Calculated properties

r2SCAN+rVV10 predicts that BeLi<sub>2</sub>F<sub>4</sub> [Pnma, #62] has a density of 1.90 g/cm³, an energy above competing phases of 45 meV/atom and a cohesive energy of 4.84 eV/atom. PBE gives AlCsGeSe<sub>4</sub> [I222, #23] a density of 3.49 g/cm³, an energy above competing phases of -80 meV/atom and a cohesive energy of 3.46 eV/atom.